Computed values

| Crystal | Symmetry | Method | Result |
|---|---|---|---|
| wolframite-type manganese(II) molybdate | - | r2SCAN+U | mean on-site force constant Φ_ii of Mn 135 N/m; mean on-site force constant Φ_ii of Mo 671 N/m; mean on-site force constant Φ_ii of O 227 N/m |
| SrS₂O₆ (strontium dithionate) | No. 146 | r2SCAN+rVV10 and r2SCAN | electron polaron coupling constant α 3.61; E_b (electron polaron) 173 meV; hole Fröhlich parameter α_h 6.96; average LO phonon energy 46 meV |